PbGaNbO$_{5}$ (C2/c, no. 15) was studied in r²SCAN, where its energy separation ΔE to the next valence band equals 0.89 eV.
Within DFT-LDA, CsPbO$_{6}$I (P312, no. 149) (5 GPa) is found to have an average high-frequency dielectric constant of 3.508 and a static refractive index n(0) averaged over directions of 1.873.